Simulation summary

CuInSeS [I212121]
functional: r2SCAN meta-GGA
field gradient Vzz (Cu): -1.74 ×10²¹ V/m²
field gradient's asymmetry (Cu): 0.79
quadrupole coupling size (Cu): 9.25 MHz
highest NQR line (Cu): 5.08 MHz
field gradient Vzz (In): -1.27 ×10²¹ V/m²
field gradient's asymmetry (In): 0.50

BaIn2(P2O7)2 [C2/c], at 300 K
functional: r2SCAN meta-GGA
lattice thermal conductivity (a): 1.5 W/(m K)
lattice thermal conductivity (b): 0.84 W/(m K)
lattice thermal conductivity (c): 1.4 W/(m K)

O4TiV [Pmc21, orthorhombic]
functional: DFT-LDA
net moment: 0.17 μB/atom

F6O4SrZr3 [Fm-3m, cubic], at 300 K
functional: r2SCAN meta-GGA
median free path (heat carriers): 18 nm
median speed (heat carriers): 3.0 km/s
median lifetime (heat carriers): 5.3 ps

MgRu2W [Fm-3m, cubic]
functional: r2SCAN meta-GGA
states at Fermi level with spin-orbit coupling: 0.10 per eV per atom
cohesive energy with spin-orbit coupling: 5.55 eV/atom

Pd2Pt9Sb [P4/mmm, tetragonal]
functional: r2SCAN meta-GGA
volume: 15.6 Å³/atom

CuGa4Zn [I4/mcm, tetragonal]
functional: r2SCAN meta-GGA
unscreened plasma energy of free electrons: 7.02 eV
least unscreened plasma energy over polarisations: 6.35 eV
lowest plasmon: 14.26 eV
plasmonic quality −ε1/ε2 at 633 nm: 0.80
sunlight absorbed by an opaque piece: 21 %
daylight through a 10 nm film: 8 %

Ag3GaSr2Zn4 [P-4m2, tetragonal]
functional: r2SCAN meta-GGA
electrons per atom (filled shells, Ag 4d): 9.9
band centre from the Fermi level (filled shells, Ag 4d): -5.22 eV
electrons per atom (filled shells, Zn 3d): 10
band centre from the Fermi level (filled shells, Zn 3d): -7.50 eV
electrons per atom (filled shells, Ga 4s): 1.7
band centre from the Fermi level (filled shells, Ga 4s): -6.05 eV

PbCd5Cl12 [C2/m]
functional: r2SCAN+rVV10
field gradient Vzz (Pb): 8.40 ×10²¹ V/m²
field gradient's asymmetry (Pb): 0.01

CaP2SrZn [Cmc21, orthorhombic], Li at the Ca position (Li_Ca)
functional: r2SCAN with HSE06 band edges
transition level above valence band (0/-1): 0.02 eV
transition level below conduction band (0/-1): 0.98 eV

CoMgNi [Amm2, orthorhombic]
functional: r2SCAN meta-GGA
net moment: 0.66 μB/atom

LuV0.25Ni0.75O3 [Pnma], random alloy
functional: r2SCAN+U
mean nearest neighbour distances (V–O): 1.90 Å
mean nearest neighbour distances (Ni–O): 2.03 Å

Ca4MgZn3 [R-3m]
functional: r2SCAN meta-GGA
remark: metallic, and in good metals electrons carry most of the heat
bulk over shear modulus: 1.63
longitudinal sound speed: 4.45 km/s
transverse sound speed: 2.59 km/s
mean sound speed: 2.87 km/s
Debye temperature: 289 K
minimum lattice thermal conductivity: 0.61 W/(m K)

MgMnSe2 [P-4m2, tetragonal], -1% biaxial strain in the (001) plane
functional: HSE06 hybrid DFT
hole mass (harmonic mean over directions): 0.431 m_e
largest spin moment on one atom: 4.490 μB

Al6ClFO24Si6Tl8 [P23, cubic]
functional: r2SCAN meta-GGA
shear modulus: 28 GPa
Young's modulus: 75 GPa

InMg6Pt2 [Immm, orthorhombic]
functional: r2SCAN meta-GGA
unscreened plasma energy of free electrons: 4.31 eV
least unscreened plasma energy over polarisations: 4.16 eV
lowest plasmon: 10.43 eV
plasmonic quality −ε1/ε2 at 633 nm: 1.2
sunlight absorbed by an opaque piece: 23 %
daylight through a 10 nm film: 28 %